Simulation summary

Pd3Si (space group R-3c)
functional: r2SCAN, for the best-conducting or the mean polarisation
lowest plasmon energy (best-conducting or mean polarization): 14.77 eV

CaTl2Pb (space group P3121)
functional: r2SCAN, for the best-conducting or the mean polarisation
lowest plasmon energy (best-conducting or mean polarization): 11.31 eV

LiSrBiTe (space group P4/nmm)
functional: r2SCAN+rVV10, for the best-conducting or the mean polarisation
lowest plasmon energy (best-conducting or mean polarization): 2.27 eV

Ta3N4 (space group Amm2)
functional: r2SCAN, for the best-conducting or the mean polarisation
lowest plasmon energy (best-conducting or mean polarization): 1.18 eV

LiCaCd (space group Imm2), wavelength: 633, thickness: 10
functional: PBEsol, for the best-conducting or the mean polarisation
lowest plasmon energy (best-conducting or mean polarization): 8.20 eV

SrPt2Ge2 (space group I4/mmm), wavelength: 633, thickness: 10
functional: r2SCAN, for the best-conducting or the mean polarisation
remark: above a zero of ε1 at 1.93 eV that is too damped to count
lowest plasmon energy (best-conducting or mean polarization): 14.32 eV

gersdorffite (nickel sulfarsenide) (space group P213)
functional: r2SCAN, for the best-conducting or the mean polarisation
lowest plasmon energy (best-conducting or mean polarization): 6.71 eV

Hg4TaCl6 (space group Pm), wavelength: 633, thickness: 10
functional: r2SCAN+rVV10, for the best-conducting or the mean polarisation
remark: above a zero of ε1 at 2.54 eV that is too damped to count
lowest plasmon energy (best-conducting or mean polarization): 4.94 eV

TlWO3 (space group Pm-3m), wavelength: 633, thickness: 200
functional: PBEsol, for the best-conducting or the mean polarisation
lowest plasmon energy (best-conducting or mean polarization): 1.75 eV

Pd2BiSb (space group P-6m2), wavelength: 633, thickness: 10
functional: PBEsol, for the best-conducting or the mean polarisation
lowest plasmon energy (best-conducting or mean polarization): 13.85 eV

BaSn4 (space group P6/mmm)
functional: r2SCAN, for the best-conducting or the mean polarisation
lowest plasmon energy (best-conducting or mean polarization): 11.74 eV

SrZnBi2 (space group I4/mmm)
functional: r2SCAN+rVV10, for the best-conducting or the mean polarisation
remark: above a zero of ε1 at 1.58 eV that is too damped to count
lowest plasmon energy (best-conducting or mean polarization): 12.62 eV